First-principles data

formula & symmetry & method & result \\
\hline
tetragonal Ba$_{2}$Zn$_{2}$SbAsF$_{2}$ & P4mm & r2SCAN & rms thermal displacement of Ba atoms parallel to c at 298 K 0.117 angstrom; u$_{rms}$,⊥c(Ba, 298 K) 0.098 angstrom; rms thermal displacement of Zn atoms parallel to c at 298 K 0.127 angstrom; u$_{rms}$,⊥c(Zn, 298 K) 0.120 angstrom; rms thermal displacement of Sb atoms parallel to c at 298 K 0.104 angstrom; u$_{rms}$,⊥c(Sb, 298 K) 0.105 angstrom \\
rhombohedral Y$_{8}$Si$_{3}$PTe$_{4}$ & R$\bar{3}$m & r2SCAN+rVV10 & Te 5s-band center vs. E$_{F}$ (occupied states) -12.06 eV; occupation n_5p per Te atom 4.6; Te 5p-band center vs. E$_{F}$ (occupied states) -3.69 eV \\
monoclinic BaNiIn & P2$_{1}$/m & r2SCAN+rVV10 & closest Ni–Ni contact distance 2.51 angstrom; Ni–In nearest-neighbor distance 2.64 angstrom; Ba–Ni nearest-neighbor distance 2.85 angstrom \\
Sb(0001)/SrHfO$_{3}$(001) & - & r2SCAN+rVV10 with HSE06 band edges & barrier height Φ$_{Bn}$ 2.19 eV \\